Simulation summary

When CaGa2O4 (space group P21/c) is calculated with HSE06, the unit cell volume is 749.3 Å³ and the number of atoms in the cell is 56.
When CoGaRuV (space group F-43m) is calculated with MACE-MPA-0 (machine-learned potential), the unit cell volume is 205.5 Å³, the number of formula units Z is 4 and the volume per atom is 12.84 Å³.
When Be3Ti (space group Immm) is calculated with PBE, the unit cell volume (8 atoms) is 84.61 Å³.
We ran LAK on AgAsBaO4 (space group P-42c) and found that its unit cell volume is 303.8 Å³, its number of atoms in the cell is 14 and its volume per atom is 21.70 Å³.
When CrTiAs2 (space group P-3m1) is calculated with r2SCAN+rVV10, the unit cell volume (Z = 1) is 67.62 Å³.
When CdInSbSe (space group R3m) is calculated with r2SCAN+rVV10, the unit cell volume (hexagonal axes, Z = 3) is 380.2 Å³.
We ran r2SCAN on PW3 (space group I-42m) and found that its unit cell volume is 465.3 Å³, its number of atoms in the cell is 32 and its volume per atom is 14.54 Å³.
When GeKS4Y (space group P2_1) is calculated with r2SCAN+rVV10, the unit cell volume is 347.8 Å³, the number of atoms in the cell is 14 and the volume per atom is 24.84 Å³.
We ran r2SCAN on GaGePt4 (space group P4/mmm) and found that its unit cell volume (6 atoms) is 98.28 Å³ and its volume per atom is 16.38 Å³.
We ran r2SCAN+SOC on Mo5Ta3 (space group Fmmm) and found that its unit cell volume (32 atoms) is 524.3 Å³ and its volume per atom is 16.38 Å³.
We ran r2SCAN+U on Ba2Cu2F11Fe (space group P3_2) and found that its unit cell volume is 670.6 Å³ and its number of atoms in the cell is 48.
When Ir4Sc3Ti (space group P4/mmm) is calculated with PBEsol, the unit cell volume (8 atoms) is 126.8 Å³ and the volume per atom is 15.85 Å³.